First-principles data

## NbGaSn2 [I-42d, #122]
r²SCAN+rVV10 results
conventional cell volume (16 atoms): 351.8 Å³